Task: estimate the r2SCAN result for NiRhSn4 (space group I422, tetragonal).
Answer: volume of the conventional unit cell 230.3 Å³ and number of atoms in the cell 12

Task: estimate the LDA result for AgCoO2 (silver cobaltite) (space group R-3m, rhombohedral).
Answer: unit cell volume (hexagonal axes, 12 atoms) 121.5 Å³

Task: estimate the PET-OMat-S (machine-learned potential) result for Cu2Ge2Sr (space group I4/mmm, tetragonal).
Answer: volume of the unit cell (Z = 2) 188.1 Å³ and volume per atom 18.81 Å³

Q: What does rigid-ion Morse (force field) give for BaO8Sn2Sr3 (space group Amm2, orthorhombic)?
A: The unit cell volume is 430.5 Å³, the number of formula units Z is 2 and the volume per atom is 15.38 Å³.

Task: estimate the GFN1-xTB (tight binding) result for 2H-germanium.
Answer: conventional cell volume 97.40 Å³ and number of atoms in the cell 4

Task: estimate the PBEsol result for Ag2F6Sn (space group P-31m, trigonal).
Answer: volume of the unit cell (9 atoms) 140.8 Å³

Task: estimate the GFN1-xTB (tight binding) result for Sn2Ge5Si (space group I-42m).
Answer: cell volume V (16 atoms) 411.0 Å³ and volume per atom 25.68 Å³

Q: What does MACE-MPA-0 (machine-learned potential) give for Bi2ScAlO6 (space group P-6m2)?
A: The cell volume V is 140.0 Å³ and the number of atoms in the cell is 10.

Task: estimate the MACE-MPA-0 (machine-learned potential) result for Cu2NiO4Si (space group P2/m, monoclinic).
Answer: unit-cell volume (8 atoms) 84.24 Å³ and volume per atom 10.53 Å³

Q: What does PET-OMAD-S (machine-learned potential) give for AlN3ScY (space group P3m1, trigonal)?
A: The unit cell volume (Z = 1) is 67.25 Å³.

Task: estimate the r2SCAN result for W (wolfram) (space group Pm-3n, cubic).
Answer: volume of the unit cell (8 atoms) 129.0 Å³

Q: What does r2SCAN give for La6Si2Zn (space group Immm, orthorhombic)?
A: The unit cell volume (Z = 4) is 1094 Å³ and the volume per atom is 30.40 Å³.

Task: estimate the r2SCAN result for Ag3Pd3Sn2 (space group P-6m2, hexagonal).
Answer: unit-cell volume (8 atoms) 137.8 Å³

Q: What does SevenNet-l3i5 (machine-learned potential) give for LiTaO3 (lithium metatantalate) (space group P4/mbm, tetragonal)?
A: The unit cell volume is 116.5 Å³ and the number of atoms in the cell is 10.

Q: What does PBE give for NaV2O4 (space group C2/m)?
A: The unit cell volume is 164.1 Å³ and the number of formula units Z is 2.

Task: estimate the PET-OMat-S (machine-learned potential) result for ordered La3SbSe1.5S0.5 (space group C2, monoclinic).
Answer: cell volume (24 atoms) 724.3 Å³

Q: What does PBE give for AlCu (space group Pm-3m, cubic)?
A: The conventional cell volume (2 atoms) is 26.80 Å³.

Q: What does r²SCAN+rVV10 give for In2Se2Te (space group R-3m, rhombohedral)?
A: The unit cell volume (hexagonal axes, 15 atoms) is 408.2 Å³.

Q: What does r²SCAN+U+rVV10 give for Cl6MnSbTl (space group P312, trigonal)?
A: The unit-cell volume is 267.2 Å³ and the number of formula units Z is 1.

Task: estimate the r2SCAN result for B3Ni2Pt (space group Cmcm, orthorhombic).
Answer: unit cell volume 214.3 Å³, number of atoms in the cell 24 and volume per atom 8.930 Å³

Q: What does PBEsol give for ordered Cd0.25Hg0.25Zn0.5Te0.25Se0.75 (space group Cm, monoclinic)?
A: The unit-cell volume is 426.1 Å³, the number of atoms in the cell is 16 and the volume per atom is 26.63 Å³.

Q: What does MS2 give for Na6OS8Si3 (space group P21/c, monoclinic)?
A: The conventional cell volume (Z = 4) is 1571 Å³ and the volume per atom is 21.82 Å³.

Task: estimate the MACE-MPA-0 (machine-learned potential) result for zinc-blende Si0.5Ge0.5 (space group F-43m, cubic).
Answer: unit-cell volume (8 atoms) 173.6 Å³

Q: What does HSE06 give for Al2GaN3 (space group I-4m2, tetragonal)?
A: The unit cell volume (12 atoms) is 128.6 Å³.

Task: estimate the r²SCAN+U+rVV10 result for Cl7CoFeHo (space group C2/m, monoclinic).
Answer: cell volume V (40 atoms) 964.8 Å³

Q: What does M06-SX give for ZnPd2In (space group Fm-3m)?
A: The unit-cell volume (16 atoms) is 256.6 Å³ and the volume per atom is 16.04 Å³.

Task: estimate the HSEsol+SOC result for NbCr3Al2C2 (space group P3m1).
Answer: volume of the unit cell 91.21 Å³ and number of formula units Z 1

Task: estimate the PBEsol result for S2TlY (space group R-3m, rhombohedral).
Answer: cell volume V (hexagonal axes, Z = 3) 300.5 Å³

Task: estimate the vdW-DF-cx result for BaPtO3 (space group C2/m).
Answer: unit cell volume (20 atoms) 305.5 Å³

Q: What does r²SCAN+U give for CrO6Sc3 (space group R-3, rhombohedral)?
A: The unit cell volume (hexagonal axes) is 681.6 Å³ and the number of formula units Z is 6.

Task: estimate the PBEsol result for AlY2Zn (space group Amm2, orthorhombic).
Answer: volume of the conventional unit cell (Z = 2) 185.4 Å³

Task: estimate the PBE result for Li3N3U (space group Pm-3m, cubic).
Answer: cell volume (7 atoms) 83.79 Å³